Simulation summary

| crystal | symmetry | method | result |
|---|---|---|---|
| Cl1 F6 K2 Nb1 | No. 42 | r2SCAN+rVV10 | volume of the conventional unit cell 792.4 Å³; number of formula units Z 4 |
| Pd1 Rh1 Zn4 | No. 12 | DFT (r2SCAN) | volume of the conventional unit cell (Z = 2) 164.8 Å³ |
| In6P4SbAs | C2 | DFT (PBE) | volume of the conventional unit cell (24 atoms) 683.6 Å³; volume per atom 28.48 Å³ |
| Pb2KCuS2F2 | P-4m2 | SevenNet-0 (machine-learned potential) | volume of the conventional unit cell 167.5 Å³; number of formula units Z 1; volume per atom 20.94 Å³ |
| BaPtGaSn2 | I4mm | HISS | volume of the conventional unit cell 248.8 Å³; number of formula units Z 2 |
| KTlGeCl6 | F-43m | hybrid DFT (HSE06) | volume of the conventional unit cell (36 atoms) 990.0 Å³ |
| Cs2GeI6 | Fm-3m | MACE-MPA-0+D3(BJ) (machine-learned potential) | volume of the conventional unit cell (Z = 4) 1495 Å³ |
| Ho2 Pt1 Ru1 | No. 139 | DFT (r2SCAN) | volume of the conventional unit cell (16 atoms) 315.7 Å³ |
| O64 Pt1 Sr16 Te15 | No. 3 | DFT (r2SCAN) | volume of the conventional unit cell (Z = 1) 1477 Å³ |
| O4 Rb2 Zn3 | No. 15 | DFT (r2SCAN) | volume of the conventional unit cell (36 atoms) 555.5 Å³; volume per atom 15.43 Å³ |
| La1 Ni3 Pd1 Pt1 | No. 74 | DFT (PBEsol) | volume of the conventional unit cell 370.5 Å³; number of formula units Z 4 |
| Li2ScMgSnSb | P3m1 | hybrid DFT (HSE06) | volume of the conventional unit cell 125.2 Å³; number of formula units Z 1; volume per atom 20.86 Å³ |